GGA-PBEsol predicts that MoReSbS2 (No. 6) has a unit-cell volume of 182.5 Å³ and a number of atoms in the cell of 10.